Crystal  Symmetry  Case  Method  Remark  Result
Pt2YSi2  Fmmm  -  r2SCAN  -  bare Drude plasma energy 5.11 eV; unscreened plasma energy (minimum over polarisation directions) 3.83 eV; lowest plasmon energy ħω_pl 16.78 eV; localized surface plasmon resonance quality factor −ε_1/ε_2 at 633 nm 0.04; solar absorptance of an opaque sample 42 %; luminous transmittance T_lum for a 10 nm thin film 29 %
In2CuAgS4  I-4  for T = 300 K  r2SCAN  -  100 × F_cubic/F_harmonic at classical thermal displacements 23; percentage share of four-phonon interactions in the scattering of heat-conducting phonons 31; percentage of lattice thermal conductivity from wave-like tunnelling 4
Sn7Y2La  Cmmm  -  r2SCAN  -  elastic stiffness C44 33.3 GPa; elastic stiffness C55 57.3 GPa; elastic stiffness C66 35.2 GPa
Pt2PdSrO6  Cmmm  for T = 600 K  r2SCAN  -  100 × F_cubic/F_harmonic at classical thermal displacements 19; percentage share of four-phonon interactions in the scattering of heat-conducting phonons 13; percentage of lattice thermal conductivity from wave-like tunnelling 1
LaPd2Sn2  P4/nmm  -  r2SCAN  -  interband contribution to ε_2 at 3 eV 9.1; interband contribution to ε_2 at 5 eV 7.4
Cs3Au2Br  Immm  at 1 GPa  r2SCAN  -  frequency of the lowest Γ-point optical mode (negative values denote imaginary frequencies) 20.90 cm^-1
C10H16O  P2_1  -  r2SCAN+rVV10  -  average electron effective mass 14.00 m0
F-43m TaRuSb(110) on Fddd Sc2S3(001)  -  -  r2SCAN+rVV10 with HSE06 band edges  -  hole barrier from TaRuSb into Sc2S3 1.30 eV; electron barrier from Sc2S3 into TaRuSb 0.613 eV
wolframite-type MoMgO4  P2/c  Gd replacing Mg  r2SCAN with HSE06 band edges  further charges may be stable  number of unpaired spins in the +1 charge state (4f electrons not counted) 0.00; number of unpaired spins in the 0 charge state (4f electrons not counted) 1
NbF5  Pmc21  -  r2SCAN+rVV10  -  highest phonon frequency ω_max 768 cm^-1; highest zone-centre LO frequency 768 cm^-1; average phonon frequency 305 cm^-1; Debye temperature θ_D from the average phonon frequency 584 K; widest phononic band gap 143 cm^-1; zero-point energy (ZPE) 56.7 meV/atom
a-O75W25  -  Cl replacing O, site-to-site average  HSE06  this method missed its lab check; a learned potential made the glass  vertical (Franck–Condon) 0 → +1 transition level above the VBM 2.14 eV; vertical (Franck–Condon) 0 → +1 transition level below the CBM 1.61 eV
Li3WP2O8  C2/m  -  r2SCAN+U  -  average electron effective mass 3.20 m0
a-La18.18O63.64Si18.18  -  O self-interstitial, site-to-site average  HSE06  this method missed its lab check; a learned potential made the glass  vertical (Franck–Condon) -1 → -2 transition level above the VBM 4.02 eV; vertical (Franck–Condon) -1 → -2 transition level below the CBM 1.87 eV
AlAgSc3  Cmcm  -  r2SCAN  -  principal EFG component V_zz at the Ag site -1.46 ×10²¹ V/m²; Ag quadrupolar asymmetry parameter η_Q 0.08; principal EFG component V_zz at the Al site -0.11 ×10²¹ V/m²; Al quadrupolar asymmetry parameter η_Q 0.73; Al NQCC (absolute value) 0.389 MHz; position of the highest-frequency peak in the aluminum NQR spectrum 0.108 MHz
zeta-Ta4C3  -  -  r2SCAN  -  magnetization M 0.0 Bohr magnetons per atom
NiBiSbO6  P4_2nm  -  r2SCAN+U  -  elastic stiffness C11 215 GPa; elastic stiffness C12 147 GPa; elastic stiffness C13 126 GPa; elastic stiffness C33 371 GPa; elastic stiffness C44 81.3 GPa; elastic stiffness C66 172 GPa
AgBaF6  R-3m  -  SevenNet-0 (machine-learned potential)  -  formation enthalpy -2.0 eV per atom
AlCoCl6  C2  ultrathin sheet, layer number N = 1  G0W0+BSE  -  binding energy of the lowest Q = 0 exciton 2.917 eV; lowest bright exciton energy 3.623 eV
Al8ZnNi10Hf  I4/m  -  r2SCAN  -  average volume per atom 12 Å³/atom
C3H7ClN6  C2/m  -  r2SCAN+rVV10 shifted to the HSE06 gap  -  threshold energy for direct absorption of 1 per micrometer 5.42 eV; computed optical absorption onset relative to E_g 0.10 eV; threshold energy for direct absorption of 10 per micrometer 5.61 eV; optical absorption coefficient for vertical transitions at a wavelength of 589 nm 0.00 per μm; η_max of an ideal 0.5 μm thick solar cell (direct transitions only) 0.0 %
a-HfO2-SiO2-Al2O3 (molar ratio 47.4:37:15.6)  -  -  r2SCAN+rVV10  a learned potential made the glass  harmonic phonon specific heat at 500 K 0.504 J/g·K; harmonic phonon specific heat at 600 K 0.529 J/g·K
In6Ba11O3  I4/mcm  -  r2SCAN  -  rms vibrational amplitude of barium along a single axis at T = 298 K 0.137 Å; rms vibrational amplitude of indium along a single axis at T = 298 K 0.131 Å; rms vibrational amplitude of oxygen along a single axis at T = 298 K 0.127 Å
LaBiO4  C2/c  (001) surface, 8.3 Å film  PBEsol  -  surface electron affinity χ 5.1 eV
K3Br2Cl  P-3m1  -  r2SCAN+rVV10  -  principal EFG component V_zz at the Br site 0.84 ×10²¹ V/m²; Br quadrupolar asymmetry parameter η_Q 0.00; Br NQCC (absolute value) 6.25 MHz; position of the highest-frequency peak in the bromine NQR spectrum 3.13 MHz; principal EFG component V_zz at the Cl site -0.66 ×10²¹ V/m²; Cl quadrupolar asymmetry parameter η_Q 0.00
Nb3Ta5  P4/mmm  -  r2SCAN+D3(BJ)-ATM  -  average volume per atom 18 Å³/atom
a-N18.18O45.45Si36.36  -  Ge replacing Si, site-to-site average  HSE06  this method failed its lab check in oxides; a learned potential made the glass; HSE06 spreads holes too much in silica  transition level ε(0/-) measured from the VBM 4.31 eV; transition level ε(0/-) measured down from the CBM 1.15 eV; transition level ε(-/2-) measured from the VBM 3.91 eV; transition level ε(-/2-) measured down from the CBM 1.55 eV; transition level ε(0/2-) measured from the VBM 4.11 eV; transition level ε(0/2-) measured down from the CBM 1.35 eV
Nb2SrBa3O9  P-3m1  -  r2SCAN  -  ⟨V_Bader⟩(Ba) 23.9 Å³; ⟨V_Bader⟩(Sr) 15.3 Å³; ⟨V_Bader⟩(Nb) 9.0 Å³; ⟨V_Bader⟩(O) 14.5 Å³
solid solution of iodine in copper at a temperature of 700 K  -  -  r2SCAN  -  GB segregation free energy -1.25 eV; minimum segregation energy -1.49 eV; misfit volume ΔV 16.4 Å³
ScRbCs2Br6  Pmmn  -  r2SCAN+rVV10  -  Bader partial charge averaged over Cs sites 0.87 e; Bader partial charge averaged over Rb sites 0.84 e; Bader partial charge averaged over Sc sites 1.94 e; Bader partial charge averaged over Br sites -0.75 e
Ge2SiO6  C2/c  mobile holes (h⁺)  HSE06 + SOC  The holes are so heavy that they may hop rather than move in bands, which the calculation assumes  max. power factor/τ (T = 300 K) 17 ×10¹⁰ W/(m K² s); max. power factor/τ (T = 600 K) 21 ×10¹⁰ W/(m K² s); max. power factor/τ (T = 900 K) 21 ×10¹⁰ W/(m K² s)
HfCe3K3S8  R-3m  -  r2SCAN+rVV10  -  distance between the nearest hafnium and sulfur atoms 2.59 Å; distance between the nearest cerium and sulfur atoms 2.83 Å; distance between the nearest potassium and sulfur atoms 3.18 Å
ZrCuSiAs-type MnLaAsO  -  -  r2SCAN  -  electron DOS effective mass 8.4 m0; effective density of states for electrons at T = 300 K 6.1e+20 cm^-3; separation between the lowest conduction band and the next one of the same spin 0.00 eV; hole effective mass m_p* 0.72 m0; density-of-states mass m_d* for holes 2.4 m0; valence band effective density of states N_v at 300 K 9.2e+19 cm^-3